SnTe₄Zn₂ [I-4] by HSE06 => volume 32 Å3/atom
Hf2NiAsP [P63/mmc] by r2SCAN => mass density 10.66 g cm⁻³, cohesive energy per atom 5.88 eV atom⁻¹, DOS(EF) 0.17 per eV per atom
Cr₄Mn₅Mo₂ [R-3m] by PBEsol => mass density 8.75 g cm⁻³, DOS(EF) 1.28 per eV per atom
ClGe [P6₃/mmc] by vdW-DF3-opt2 => formation enthalpy -0.6 eV atom⁻¹
CrCl3 [R-3] by PBE => formation enthalpy -1.2 eV atom⁻¹; vs experimental value: CrCl3 (hexagonal): formation enthalpy = -563.2 kJ/mol (298 K)
CsHf₂InO₆ [P-1] by r2SCAN+rVV10 => formation enthalpy -3.0 eV atom⁻¹
AlAsInP [P3m1], (11-20) facet, slab thickness = 8.1 Å by PBEsol => conduction band minimum below the vacuum level 3.9 eV
B1 lead selenide by r2SCAN+rVV10 => formation enthalpy -0.7 eV atom⁻¹; vs experimental value: formation enthalpy = -102.9 kJ/mol (298 K)
BrLuO₄Y₂ [Cmcm] by PBEsol => direction-averaged CLTE (PBEsol, full QHA, T = 300 K) 7.7 ppm/°C, degree of cancellation of the positive part of the thermal expansion by negative-γ phonon modes at room temperature with the PBEsol functional 4 %
Cu₂ZnSnSe₄ (CZTSe) [I-42m] by HSE06 => calculated E_gap 0.6 eV; vs experimental value: Cu2ZnSnSe4 (tetragonal, I-4): band gap = 1.0 eV
ZnGa₂O₄ (zinc gallate) [Imma] by r2SCAN (remark: or more) => highest hole effective mass in any crystal direction 50 m_0
C₂O₇Ti₂ [C2/m], gap: HSE06, wavelength: 589, thickness: 500 by an independent-particle absorption spectrum (r2SCAN+rVV10, shifted to HSE06's gap) => νd 21.3
CsTaF₆ (cesium hexafluorotantalate) [Cmmm] by r2SCAN => mass density 4.62 g cm⁻³, energy above the convex hull of competing phases 14 meV atom⁻¹, cohesive energy per atom 5.26 eV atom⁻¹
AlBNP [P3m1], -0.5% uniaxial strain along [1-100] by HSE06 => calculated E_gap 2.0 eV
Lu₁₂Ni₂Sn₃ [I4/mmm] by r2SCAN => mass density 9.98 g cm⁻³, cohesive energy per atom 4.59 eV atom⁻¹, DOS(EF) 0.493 per eV per atom
As₂EuO₇Rb [R3] by r2SCAN (remark: the magnetic order is undecided) => magnetic moment 0.5 μB/atom
CFeW [Pnma] by r2SCAN => largest atom-resolved magnetic moment 2.33 μB, magnetisation μ0M 0.00 T, magnitude of the spin polarisation of the Fermi-level density of states 0.0 %, energy advantage of parallel spin alignment over the best alternative arrangement 0.0 meV per magnetic atom
B₄NiNp [Cmmm] by r2SCAN (remark: the magnetic order is undecided) => magnetic moment 0.0 μB/atom
CrFO [P-3] by r2SCAN+rVV10 => largest atom-resolved magnetic moment 2.36 μB, magnetisation μ0M 0.00 T, energy advantage of parallel spin alignment over the best alternative arrangement -46 meV per magnetic atom
AlInP₂ [P-4m2], (100) biaxial strain, ε = +0.8% by GW (G0W0 from PBEsol) => calculated min. direct gap 2.298 eV; vs experimental value: Al0.5In0.5P (alloy, F-43m): smallest direct gap = 2.61 eV (film, 6e+17 carriers per cm³, p-type cladding layer in laser structure, photoreflectance)
Mo₃Zn [Pm-3n] by r2SCAN => bulk modulus B 237 GPa
B₂NP [Cm] by r2SCAN+rVV10 => calculated E_gap 1.3 eV
BiK₂Mg₂Sb₂ [P4/nmm] by r2SCAN => photon-energy span of the optically clear window above the lowest-lying plasmon mode 0.79 eV, photon-energy span of the hyperbolic band 1.59 eV, CIELAB chroma 25, lightness index L* 43, a* (+ red, − green) 11, CIELAB yellow-blue coordinate b* -23
CuPtSb [F-43m] by r2SCAN with the coupling to phonons => r2SCAN Sommerfeld coefficient 7.16 mJ/(mol K²)